{"compound": "SrTaO₂N", "space_group": "Ama2, orthorhombic", "method": "DFT-r2SCAN", "average atomic basin volume of strontium from Bader analysis [Å^3]": 15.9, "average atomic basin volume of tantalum from Bader analysis [Å^3]": 9.3, "average atomic basin volume of oxygen from Bader analysis [Å^3]": 13.0, "average atomic basin volume of nitrogen from Bader analysis [Å^3]": 14.3}
{"compound": "YbCu₂Si₂", "space_group": "I4/mmm, tetragonal", "method": "DFT-r2SCAN", "average atomic basin volume of ytterbium from Bader analysis [Å^3]": 15.0, "average atomic basin volume of copper from Bader analysis [Å^3]": 14.0, "average atomic basin volume of silicon from Bader analysis [Å^3]": 17.3}
{"compound": "RbSc(CO₃)₂", "space_group": "C2/c, monoclinic", "method": "DFT-r2SCAN", "average atomic basin volume of rubidium from Bader analysis [Å^3]": 25.0, "average atomic basin volume of scandium from Bader analysis [Å^3]": 8.5, "average atomic basin volume of carbon from Bader analysis [Å^3]": 3.2, "average atomic basin volume of oxygen from Bader analysis [Å^3]": 15.6}
{"compound": "K₄Ru(NO₂)₆", "space_group": "R-3, rhombohedral", "method": "DFT-r2SCAN", "average atomic basin volume of potassium from Bader analysis [Å^3]": 19.9, "average atomic basin volume of ruthenium from Bader analysis [Å^3]": 12.4, "average atomic basin volume of nitrogen from Bader analysis [Å^3]": 7.2, "average atomic basin volume of oxygen from Bader analysis [Å^3]": 15.7}
{"compound": "Au₂SnP₂", "space_group": "Cmcm, orthorhombic", "method": "DFT-r2SCAN", "average atomic basin volume of gold from Bader analysis [Å^3]": 23.5, "average atomic basin volume of tin from Bader analysis [Å^3]": 24.5, "average atomic basin volume of phosphorus from Bader analysis [Å^3]": 15.9}
{"compound": "Ca3PCl3", "space_group": "Pm-3m", "method": "r2SCAN+rVV10", "average atomic basin volume of calcium from Bader analysis [Å^3]": 13.6, "average atomic basin volume of phosphorus from Bader analysis [Å^3]": 38.5, "average atomic basin volume of chlorine from Bader analysis [Å^3]": 33.4}
{"compound": "La4Y3In4", "space_group": "Immm", "method": "DFT-r2SCAN", "average atomic basin volume of lanthanum from Bader analysis [Å^3]": 31.0, "average atomic basin volume of yttrium from Bader analysis [Å^3]": 20.6, "average atomic basin volume of indium from Bader analysis [Å^3]": 39.7}
{"compound": "Ca₂PdAl₃", "space_group": "P6₃/mmc, hexagonal", "method": "DFT-r2SCAN", "average atomic basin volume of calcium from Bader analysis [Å^3]": 14.0, "average atomic basin volume of palladium from Bader analysis [Å^3]": 30.9, "average atomic basin volume of aluminum from Bader analysis [Å^3]": 20.5}
{"compound": "Au3In2Sn2", "space_group": "C2/m", "method": "DFT-r2SCAN", "average atomic basin volume of gold from Bader analysis [Å^3]": 24.9, "average atomic basin volume of indium from Bader analysis [Å^3]": 20.1, "average atomic basin volume of tin from Bader analysis [Å^3]": 25.5}
{"compound": "CsBeAuS₂", "space_group": "Cmme, orthorhombic", "method": "r2SCAN+rVV10", "average atomic basin volume of cesium from Bader analysis [Å^3]": 35.1, "average atomic basin volume of beryllium from Bader analysis [Å^3]": 2.1, "average atomic basin volume of gold from Bader analysis [Å^3]": 23.8, "average atomic basin volume of sulfur from Bader analysis [Å^3]": 28.6}
{"compound": "K₂MoOS₃", "space_group": "Pnma, orthorhombic", "method": "r2SCAN+rVV10", "average atomic basin volume of potassium from Bader analysis [Å^3]": 20.9, "average atomic basin volume of molybdenum from Bader analysis [Å^3]": 13.6, "average atomic basin volume of oxygen from Bader analysis [Å^3]": 19.7, "average atomic basin volume of sulfur from Bader analysis [Å^3]": 33.6}
{"compound": "Cs2RbTaPo4", "space_group": "I-42m", "method": "r2SCAN+rVV10", "average atomic basin volume of cesium from Bader analysis [Å^3]": 41.7, "average atomic basin volume of rubidium from Bader analysis [Å^3]": 32.4, "average atomic basin volume of tantalum from Bader analysis [Å^3]": 21.0, "average atomic basin volume of polonium from Bader analysis [Å^3]": 60.3}
{"compound": "RaAg₂GeS₄", "space_group": "I-42m, tetragonal", "method": "DFT-r2SCAN", "average atomic basin volume of silver from Bader analysis [Å^3]": 22.6, "average atomic basin volume of radium from Bader analysis [Å^3]": 29.8, "average atomic basin volume of germanium from Bader analysis [Å^3]": 12.6, "average atomic basin volume of sulfur from Bader analysis [Å^3]": 27.0}
{"compound": "Pd8Al", "space_group": "I4/mmm", "method": "DFT-r2SCAN", "average atomic basin volume of palladium from Bader analysis [Å^3]": 15.7, "average atomic basin volume of aluminum from Bader analysis [Å^3]": 6.6}
{"compound": "SrNi₂In₅", "space_group": "Immm, orthorhombic", "method": "DFT-r2SCAN", "average atomic basin volume of strontium from Bader analysis [Å^3]": 21.0, "average atomic basin volume of nickel from Bader analysis [Å^3]": 17.8, "average atomic basin volume of indium from Bader analysis [Å^3]": 24.0}
{"compound": "Y₂CrGaC", "space_group": "P4/mmm, tetragonal", "method": "DFT-r2SCAN", "average atomic basin volume of yttrium from Bader analysis [Å^3]": 16.0, "average atomic basin volume of chromium from Bader analysis [Å^3]": 17.4, "average atomic basin volume of gallium from Bader analysis [Å^3]": 31.3, "average atomic basin volume of carbon from Bader analysis [Å^3]": 15.7}